Calculated properties

Formula; Space group; Case; Theory; Result
MgMnGe; P4/nmm; -; PBEsol+DMFT at 600 K with a fixed double counting, paramagnetic; "paramagnetic DMFT band gap 0.0 eV; max. local √⟨m_z²⟩ (DMFT) 3.27 Bohr magnetons; maximum persistent local magnetic moment along one axis in the paramagnetic state (DMFT) 2.99 Bohr magnetons"
NbCoPd7; Imm2; double counting: fixed, bands: r2scan, kelvin: 600; r²SCAN+DMFT at 600 K with a fixed double counting, paramagnetic; "paramagnetic DMFT band gap 0.0 eV; maximum persistent local magnetic moment along one axis in the paramagnetic state (DMFT) 1.60 Bohr magnetons; max. local √⟨m_z²⟩ (DMFT) 1.86 Bohr magnetons"
LaRhAl; Pnma; -; PBEsol+DMFT at 600 K with a fixed double counting, paramagnetic; "paramagnetic DMFT band gap 0.0 eV; DFT+DMFT mass enhancement factor 1.03; DMFT-calculated electronic heat capacity coefficient per f.u. 4.2 mJ/(mol K²); max. local √⟨m_z²⟩ (DMFT) 1.18 Bohr magnetons; maximum persistent local magnetic moment along one axis in the paramagnetic state (DMFT) 0.00 Bohr magnetons"
S3V; #11; double counting: following, kelvin: 600; r²SCAN+DMFT at 600 K, paramagnetic; "paramagnetic DMFT band gap 0.0 eV; maximum persistent local magnetic moment along one axis in the paramagnetic state (DMFT) 0.96 Bohr magnetons; max. local √⟨m_z²⟩ (DMFT) 1.86 Bohr magnetons"
eta-carbide CMo3Ni3; -; -; PBEsol+DMFT at 600 K with a fixed double counting, paramagnetic; "paramagnetic DMFT band gap 0.0 eV; DFT+DMFT mass enhancement factor 1.28; DMFT-calculated electronic heat capacity coefficient per f.u. 24.1 mJ/(mol K²); instantaneous local moment from dynamical mean-field theory 1.763 Bohr magnetons; long-time local moment from DMFT 0.13 Bohr magnetons"
Hf5ZrNb2Mn11; Pm; double counting: fixed, bands: r2scan, kelvin: 600; r²SCAN+DMFT at 600 K with a fixed double counting, paramagnetic; "paramagnetic DMFT band gap 0.0 eV; maximum persistent local magnetic moment along one axis in the paramagnetic state (DMFT) 1.11 Bohr magnetons; max. local √⟨m_z²⟩ (DMFT) 2.35 Bohr magnetons"